SrCoS2 (#129) | r2SCAN (remark: doubtful: the cells may be in different spin or electronic states, so their differences needn't come from the stated change) | unit cell volume 155.5 Å³ | number of formula units Z 2 | volume per atom 19.44 Å³
Sr2ZnAl (#160) | PET-OMat-S (machine-learned potential) | unit cell volume (hexagonal axes) 431.0 Å³ | number of formula units Z 3
AlInN2 (#166) | LDA | unit cell volume (hexagonal axes) 122.4 Å³ | number of formula units Z 3
SrAl2TiO6 (#164) | MACE-MPA-0 (machine-learned potential) | volume of the conventional unit cell (10 atoms) 115.4 Å³ | volume per atom 11.54 Å³
NbRh2Co (#40) | PBEsol | cell volume V 214.8 Å³ | number of atoms in the cell 16 | volume per atom 13.42 Å³
δ-AuSn (#194) | PBEsol | conventional cell volume 90.28 Å³ | number of formula units Z 2
HfRuSi (#62) | PBEsol | volume of the unit cell 186.2 Å³ | number of formula units Z 4
ZrTi2Ge (P4/mmm) | r2SCAN | unit cell volume 289.4 Å³ | number of atoms in the cell 16
Hf15Ti16MnAl16 (#164) | r2SCAN | unit cell volume 864.0 Å³ | number of formula units Z 1
Ni7Te3 (I4/mmm) | r2SCAN+rVV10 | unit cell volume (Z = 4) 576.0 Å³
Nb2MoWO10 (#115) | r2SCAN | volume of the unit cell 197.3 Å³ | number of formula units Z 1
cementite-type Co3C | r2SCAN | unit-cell volume (16 atoms) 144.3 Å³
ThRuSi3 (#107) | r2SCAN | unit cell volume (Z = 2) 177.0 Å³
ScCdGaAl (#47) | r2SCAN+SOC | unit cell volume (4 atoms) 73.42 Å³
ordered ZnTe0.5S0.5 (#115) | PBE | cell volume 98.24 Å³ | number of atoms in the cell 4 | volume per atom 24.56 Å³
cubic perovskite CsCdF3 | SCAN | unit-cell volume (Z = 1) 89.49 Å³ | volume per atom 17.90 Å³
Mo3IrC2 (#187) | r2SCAN | volume of the unit cell (6 atoms) 71.34 Å³
Ca2NiGe (R3m) | r2SCAN+rVV10 | cell volume V (hexagonal axes) 322.4 Å³ | number of formula units Z 3 | volume per atom 26.87 Å³
ZrSnO4 (#164) | LDA | volume of the conventional unit cell (6 atoms) 78.57 Å³
NbZrSTe3 (#156) | vdW-DF3-opt2 | unit cell volume 155.3 Å³ | number of atoms in the cell 6
CuAgCdGeS2Se2 (#5) | HSE06 | volume of the unit cell 371.1 Å³ | number of formula units Z 2
LiCdBi (F-43m) | PBEsol | cell volume (Z = 4) 313.1 Å³
Y4CNS2 (#10) | PET-OMat-S (machine-learned potential) | unit cell volume (Z = 1) 146.6 Å³
Ti3VSi2Ge2 (Pmmm) | PET-MAD-S 1.6 (machine-learned potential) | unit cell volume 118.5 Å³ | number of atoms in the cell 8